Simulation summary

Cobalt on the ruthenium site (14-fold site) in orthorhombic Ru3AuAl4 (Pmmm) (site fraction 1/12) was studied in HSE06, where its density of states within about 0.4 eV of the Fermi energy equals 0.141 states/eV per atom.

Within r²SCAN + SOC, monoclinic Al2Se5 (C2/m) is found to have a 900 K conductivity-to-relaxation-time ratio (undoped) of 0.00073 ×10¹⁸ per Ω m s.

orthorhombic CaAuIn (Pnma) was studied in r2SCAN, where its per cent change in a-axis length for a unit-cell volume change of 1 per cent equals 0.47, its relative change in lattice constant b (%) for a volume expansion of 1% equals 0.27 and its percentage change in lattice constant c for a volume change of 1% equals 0.26.

Within LDA, a neutral In vacancy (site 1 of 2) in In3GaSb4 (P-4m2) (32-atom cell, from the pure elements) (remark: doubtful) is found to have a formation energy of 1.92 eV.

cubic LaNiSb (F-43m) was studied in r2SCAN, where its cV(298 K) equals 0.228 J/(g K).

tetragonal ordered Mg0.4Zn0.6O (I-4m2) was studied in mBJ, where its directionally averaged hole effective mass (harmonic mean) equals 1.769 mₑ.

Within r2SCAN, monoclinic TbMoO4F (P21/c) is found to have an average phonon frequency of the Tb atoms of 136 1/cm, an average phonon frequency of the Mo atoms of 298 1/cm, an average phonon frequency of the O atoms of 447 1/cm and an average phonon frequency of the F atoms of 283 1/cm.

cubic Nb6VPt (Pm-3) was studied in r2SCAN, where its ħω_p equals 3.69 eV, its RMS Fermi velocity equals 3.06 ×10⁵ m/s, its product of resistivity and mean free path equals 11.9 ×10⁻¹⁶ Ω m² and its spin polarisation of the current equals 20 %.

Within r²SCAN with HSE06 band edges, TiGa3 on a CdS (0001) substrate (remark: this method failed its lab check) is found to have an n-type Schottky barrier of -0.07 eV and a p-type Schottky barrier of 2.23 eV.

Within r²SCAN+rVV10 with HSE06 band edges, a vacant phosphorus site in monoclinic C2H10N2O6P2Zn2 (P21/c) (assuming phase equilibrium with the bulk decomposition products) is found to have a formation energy in the -3 charge state with the Fermi level at the valence band maximum of 19.51 eV.

NaScP2S6 (Fdd2) (at 300 K) was studied in r2SCAN, where its κ-weighted median phonon group velocity for transport along the least conductive direction equals 1.3 km/s and its median relaxation time τ of the heat carriers in the most thermally resistive direction equals 7.2 ps.

tetragonal Ba2ZrTiN4 (P4mm) (+1.2% (001) biaxial strain) was studied in MACE-MPA-0 (machine-learned potential), where its atomic volume equals 17.8 Å³/atom.

Within r2SCAN, monoclinic Sr5Cu2Zn5 (C2/m) is found to have an optical absorption per unit volume of a small spherical particle in water between 400 and 700 nm of 37 μm²/μm³ and an optical absorption per unit volume of a small spherical particle in water between 700 and 1350 nm of 4.9 μm²/μm³.

Within HSE06 + SOC, conduction electrons in tetragonal GaO (gallium(II) oxide) (P41212) is found to have a maximum power factor per unit relaxation time (PF/τ) at room temperature of 18 ×10¹⁰ W/(m K² s), a maximum power factor per unit relaxation time (PF/τ) at 600 K of 43 ×10¹⁰ W/(m K² s) and a maximum power factor per unit relaxation time (PF/τ) at 900 K of 58 ×10¹⁰ W/(m K² s).

orthorhombic Mg2ZnSb2 (Ibam) was studied in PET-OMat-S (machine-learned potential), where its atomic volume equals 24.4 Å³/atom.

Within HISS, trigonal Sr2YS3 (P-3m1) is found to have a density of states within about 0.2 eV of the Fermi energy of 0.218 states/eV per atom.